First-principles data

- GeSc4Te4 in C2/m: DFT (r2SCAN) thermal-conductivity-weighted median phonon mean free path at 300 K from r2SCAN BTE calculations 58.7 nm, 4-phonon to total scattering rate ratio for heat-carrying modes (phonon BTE, r2SCAN, 300 K) 4.7 %
- In5Sb3SnTe in P1: r2SCAN+rVV10 thermal-conductivity-weighted median phonon mean free path at 300 K from r2SCAN BTE calculations 158.5 nm, 4-phonon to total scattering rate ratio for heat-carrying modes (phonon BTE, r2SCAN, 300 K) 18.0 %
- lead diselenide in Fd-3m: DFT (r2SCAN) thermal-conductivity-weighted median phonon mean free path at 300 K from r2SCAN BTE calculations 14.1 nm, 4-phonon to total scattering rate ratio for heat-carrying modes (phonon BTE, r2SCAN, 300 K) 11.4 %